We ran SCAN on Y2In3Ga3As8 (P3m1, trigonal) (remark: doubtful: it includes the strain energy of another functional's geometry) and found that its formation energy is -0.50 eV per atom.
When orthorhombic NdMnO3 is calculated with HSE06, the formation energy is -2.77 eV per atom.
We ran PBEsol on Sn2C (Fm-3m, cubic) and found that its formation energy is 1.33 eV per atom.
We ran r2SCAN+U on K3CdMn2F9 (P-3m1) and found that its formation energy is -2.92 eV per atom.
We ran r2SCAN on La3RhC4 (C2/m, monoclinic) and found that its formation energy is -0.41 eV per atom.
We ran r2SCAN on GaOsO4 (I41md, tetragonal) and found that its formation energy is -1.50 eV per atom.
We ran r2SCAN on CoPd11Tl12 (Fmmm) and found that its formation energy is -0.19 eV per atom.
When Sc2Fe2Ge3 (Cmcm, orthorhombic) is calculated with PBEsol, the formation energy is -0.57 eV per atom.
When Sc2RuAgC (P4/mmm, tetragonal) is calculated with vdW-DF2, the formation energy is -0.48 eV per atom.
We ran r2SCAN on BaSr3Pt5 (Cmc21, orthorhombic) and found that its formation energy is -0.89 eV per atom.
We ran r2SCAN+rVV10 on MgAl2ON2HF (P-3m1, trigonal) and found that its formation energy is -2.13 eV per atom.
When MoNbAl2 (P4/mmm, tetragonal) is calculated with r2SCAN, the formation energy is -0.23 eV per atom.
When CuIn3Sb3 (Fmm2, orthorhombic) is calculated with vdW-DF-cx (remark: doubtful: it includes the strain energy of another functional's geometry), the formation energy is 0.17 eV per atom.
We ran RPA@r2SCAN on Ga2AlP2As (Cm, monoclinic) and found that its formation energy is -0.58 eV per atom.
We ran HSE06 on YZnGa (Imm2, orthorhombic) (remark: doubtful: it includes the strain energy of another functional's geometry) and found that its formation energy is -0.63 eV per atom.
When rock-salt SrPo is calculated with HSE06+D3, the formation energy is -1.75 eV per atom.
We ran r2SCAN on Hf5Bi4 (P63/mcm, hexagonal) and found that its formation energy is -0.10 eV per atom.
When Ba3In2PuO9 (P-3m1, trigonal) is calculated with r2SCAN, the formation energy is -2.65 eV per atom.
We ran r2SCAN+rVV10 on Cs2PbPuSe4 (P2/m) and found that its formation energy is -1.38 eV per atom.
When K2UI2Br4 (C2/m, monoclinic) is calculated with r2SCAN+U, the formation energy is -1.68 eV per atom.
When Sc2AsSb (Fd-3m, cubic) is calculated with SevenNet-l3i5 (machine-learned potential), the formation energy is -1.14 eV per atom.
We ran r2SCAN+SOC on CaMgSb (I4/mmm, tetragonal) (remark: doubtful: it includes the strain energy of another functional's geometry) and found that its formation energy is -0.87 eV per atom.
We ran RPA@r2SCAN on LiYNiSi (F-43m, cubic) and found that its formation energy is -0.50 eV per atom.
When CaGa2I8 (C2/m, monoclinic) is calculated with r2SCAN+rVV10, the formation energy is -0.89 eV per atom.
When CrVO4-type InPO4 (Cmcm, orthorhombic) is calculated with r2SCAN, the formation energy is -2.25 eV per atom.
We ran LDA on Sb2SeTe2 (C2/m, monoclinic) (remark: doubtful: it includes the strain energy of another functional's geometry) and found that its formation energy is -0.12 eV per atom.
We ran r2SCAN on Ag2MgZr2F14 (C2/m, monoclinic) and found that its formation energy is -3.15 eV per atom.
We ran r2SCAN+rVV10 on Ge3C3Sb2 (P3, trigonal) and found that its formation energy is 0.04 eV per atom.
When δ′-LiAl3 (Pm-3m, cubic) is calculated with r2SCAN, the formation energy is -0.08 eV per atom.
We ran HSE06 on RhCoNi2Pt2 (Cm, monoclinic) (remark: doubtful: it includes the strain energy of another functional's geometry) and found that its formation energy is -0.20 eV per atom.
We ran PBEsol on Cu4Fe2SiGeS8 (Pm) and found that its formation energy is -0.40 eV per atom.
When Mg30CoFeO32 (P4/mmm, tetragonal) is calculated with r2SCAN+U, the formation energy is -2.94 eV per atom.